Computed values

Formula & Space group & System & Theory & Result \\
\hline
Ba4FeRh2O9 & P321 & - & r2SCAN+U & cell volume per atom 15.1 Å^3/atom \\
CsKWO2F4 & Cm, #8 & +3% (001) biaxial strain, out-of-plane dimension fixed & DFT (r2SCAN) & lowest optical-branch frequency at the BZ center (negative for an imaginary mode) 27.49 cm-1; direction-averaged optical dielectric constant 2.342; directionally averaged long-wavelength refractive index 1.530 \\
CsInNpF6 & P312 & - & r2SCAN+U & opposite-spin valence band edge below the VBM 0.34 eV; width of the fully spin-polarized energy window above the CBM 0.24 eV \\
ZnMnSnO4 & P4_122, #91 & - & r2SCAN+U & conduction-band effective mass 0.28 mₑ \\
Sr3AuIn3Ge2 & P-62m, #189 & - & DFT (r2SCAN) & volume-specific absorption cross-section σ_abs/V of a small sphere in H₂O (400–700 nm) 15 μm²/μm³; volume-specific absorption cross-section σ_abs/V of a small sphere in H₂O (700–1350 nm) 3.3 μm²/μm³ \\
K2Mg3GeP4 & C222, #21 & - & DFT-PBEsol & lowest optical-branch frequency at the BZ center (negative for an imaginary mode) 60.39 cm-1 \\
MgHf4B6 & P-6m2, #187 & - & DFT (r2SCAN) & cell volume per atom 12.2 Å^3/atom \\
C10H10O4S2 & P-1, #2 & - & r2SCAN+rVV10 & splitting of the top two valence bands 1.36 eV \\